Calculated properties

| Compound | Space group | Functional | Result |
|---|---|---|---|
| As3 Ge1 Na1 | P2_1/m | r²SCAN+rVV10 | principal EFG component Vzz at the Na site -0.84 ×10²¹ V/m²; EFG asymmetry (Na) 0.17; Na NQCC (absolute value) 2.12 MHz; highest Na NQR frequency 1.06 MHz; principal EFG component Vzz at the Ge site -10.5 ×10²¹ V/m²; EFG asymmetry (Ge) 0.07 |
| Ca2 Mg9 Y1 | R-3m | r2SCAN | principal EFG component Vzz at the Ca site -0.08 ×10²¹ V/m²; EFG asymmetry (Ca) 0.00; Ca NQCC (absolute value) 0.078 MHz; highest Ca NQR frequency 0.017 MHz |
| Tl2ThTeO6 | Fm-3m | r2SCAN | principal EFG component Vzz at the Tl site 0.00 ×10²¹ V/m²; principal EFG component Vzz at the Th site 0.00 ×10²¹ V/m²; principal EFG component Vzz at the Te site 0.00 ×10²¹ V/m²; principal EFG component Vzz at the O site 10.6 ×10²¹ V/m²; EFG asymmetry (O) 0.00; O NQCC (absolute value) 6.57 MHz |
| Al1 Cu2 Pd1 Se4 | I-42m | r2SCAN | principal EFG component Vzz at the Cu site -0.53 ×10²¹ V/m²; EFG asymmetry (Cu) 0.00; Cu NQCC (absolute value) 2.82 MHz; highest Cu NQR frequency 1.41 MHz; principal EFG component Vzz at the Al site -0.54 ×10²¹ V/m²; EFG asymmetry (Al) 0.00 |